Crystal, Space group, Functional, Result
LuMn4Si2, "P4_2/mnm, #136", DFT (r2SCAN), volume of the unit cell (Z = 2) 215.5 Å³
KNaNiF4, "Fmm2, #42", PET-OMat-S (machine-learned potential), volume of the unit cell 406.8 Å³; number of formula units Z 4
LiAgBr3, "Cc, #9", r2SCAN+rVV10, volume of the unit cell (Z = 4) 493.2 Å³; volume per atom 24.66 Å³
Hg3HfTi2N6, "C2/m, #12", hybrid DFT (HSE06), volume of the unit cell 326.6 Å³; number of formula units Z 2; volume per atom 13.61 Å³
HfZr5C6, "C2/m, #12", DFT (PBEsol), volume of the unit cell (Z = 2) 303.7 Å³; volume per atom 12.65 Å³
YInSeS2, "Cm, #8", r2SCAN+D3(BJ), volume of the unit cell 263.1 Å³; number of atoms in the cell 10
Ta3Nb2VN6, "P3, #143", DFT (PBE), volume of the unit cell (12 atoms) 134.3 Å³
Ag2Zn9Al, "P4/mmm, #123", DFT (r2SCAN), volume of the unit cell (12 atoms) 178.2 Å³
Ga2Al2Te5S, "Cm, #8", r2SCAN+D3(BJ), volume of the unit cell 564.3 Å³; number of formula units Z 2
LiCrF4, "Cmmm, #65", DFT (r2SCAN), volume of the unit cell 126.7 Å³; number of formula units Z 2; volume per atom 10.56 Å³
NdAlBi2, "C222_1, #20", r2SCAN+rVV10, volume of the unit cell 458.6 Å³; number of atoms in the cell 16; volume per atom 28.66 Å³
ThBeAlH, "P3m1, #156", DFT (r2SCAN), volume of the unit cell 63.32 Å³; number of atoms in the cell 4
Mg2SeS, "Pnma, #62", SCAN, volume of the unit cell 389.0 Å³; number of formula units Z 4
Li3LaPu2S6, "C2/m, #12", DFT (r2SCAN), volume of the unit cell (Z = 2) 531.6 Å³; volume per atom 22.15 Å³
Ba2Ca2Zn2AsPBi2, "Cm, #8", DFT (r2SCAN), volume of the unit cell 590.3 Å³; number of formula units Z 2
V2N, P42/mnm, WC, volume of the unit cell 63.08 Å³; number of atoms in the cell 6
rhombohedral BiAlO3, "R3c, #161", r2SCAN+rVV10, "volume of the unit cell (hexagonal axes, Z = 6) 329.7 Å³; volume per atom 10.99 Å³"
rock salt PbSe, "Fm-3m, #225", PET-MAD-S 1.6 (machine-learned potential), volume of the unit cell (8 atoms) 236.8 Å³
cubic RbBH4, F-43m, DFT (r2SCAN), volume of the unit cell (24 atoms) 333.4 Å³
Y4ScRu5, "P4/mmm, #123", DFT (r2SCAN), volume of the unit cell 188.6 Å³; number of atoms in the cell 10; volume per atom 18.86 Å³
InGa2AlP4, "P-42m, #111", hybrid DFT (HSE06), volume of the unit cell 173.3 Å³; number of formula units Z 1; volume per atom 21.67 Å³
AgPb2Nb3O10, "Imm2, #44", HSEsol, volume of the unit cell (Z = 8) 1734 Å³
HfWTi3C5, "R3m, #160", PET-MAD-S 1.6 (machine-learned potential), volume of the unit cell (hexagonal axes) 320.7 Å³; number of formula units Z 3
NbSn2PtTe8, "P2/m, #10", r2SCAN+D3(BJ), volume of the unit cell 358.3 Å³; number of formula units Z 1
ThNi2Zn3, "P6/mmm, #191", DFT (r2SCAN), volume of the unit cell 94.26 Å³; number of atoms in the cell 6; volume per atom 15.71 Å³
ThFeAsN, "P4/nmm, #129", DFT (r2SCAN), volume of the unit cell (Z = 2) 145.0 Å³
Mn2OF3, "Imma, #74", PBE+U, volume of the unit cell 299.8 Å³; number of formula units Z 4; volume per atom 12.49 Å³
Li2O, "P4_2/mnm, #136", DFT (LDA), volume of the unit cell 55.20 Å³; number of formula units Z 2; volume per atom 9.200 Å³
NpGe3, "Pm-3m, #221", DFT (r2SCAN), volume of the unit cell 76.88 Å³; number of formula units Z 1
BaMgPt2Al, "I-4m2, #119", DFT (PBEsol), volume of the unit cell (10 atoms) 212.0 Å³
TaCr4C5, "R-3m, #166", PET-OMat-S (machine-learned potential), volume of the unit cell (hexagonal axes) 273.0 Å³; number of atoms in the cell 30; volume per atom 9.102 Å³
RaPbSeO6, "P312, #149", DFT (r2SCAN), volume of the unit cell 146.1 Å³; number of formula units Z 1